| Compound | Symmetry | Functional | Result |
|---|---|---|---|
| Rb4P2Se6·4H2O | Pnnm, no. 58 | r2SCAN shifted to the HSE06 gap | refractive index at 589 nm for light polarized along a 2.00; RI at 589 nm (along b) 2.12; refractive index at 589 nm for light polarized along c 2.18 |
| MnNbO4 | I-4m2, no. 119 | HSE06 | theoretical energy band gap 1.40 eV |